With r2SCANh, we obtain for wurtzite BeO in P63mc a top Γ-point phonon frequency ν_max with the long-range dipole-dipole (LO-TO) correction of 1126 cm-1. As measured, it has a zone-centre LO phonon of 1095 cm⁻¹ (wurtzite, single crystal, E1).
Calculations on PbF2 in Fm-3m with revPBE yield a top Γ-point phonon frequency ν_max with the long-range dipole-dipole (LO-TO) correction of 300 cm-1 and a zone-centre longitudinal optic mode frequency of 300 cm-1. In the lab, it shows a zone-centre LO phonon of 337 cm⁻¹ (β).
With revPBE, we obtain for rutile-type RuO2 (remark: the same as without the splitting, since it is a metal in revPBE) a top Γ-point phonon frequency ν_max with the long-range dipole-dipole (LO-TO) correction of 661 cm-1.
Calculations on tetragonal BiOBr in P4/nmm with r2SCAN+D4 yield a top Γ-point phonon frequency ν_max with the long-range dipole-dipole (LO-TO) correction of 525 cm-1.
With B3LYP, we obtain for SrBi2Nb2O9 in Cmc21 a top Γ-point phonon frequency ν_max with the long-range dipole-dipole (LO-TO) correction of 876 cm-1.